Simulation summary

We ran r²SCAN+U on cubic perovskite BaFeO₃ and found that its color coordinate L* is 57, its CIELAB a* is 11, its b* value is -16 and its C* is 19.

When SrMgSi₂ [Pnma] is calculated with r2SCAN meta-GGA, the Sr 4d partial density of states at the Fermi level per eV per Sr atom is 0.14 and the Si 3p partial density of states at the Fermi level per eV per Si atom is 0.14.